Computed values

CdZn2O3 (space group P3m1) | TM | cell volume V (Z = 1): 80.01 Å³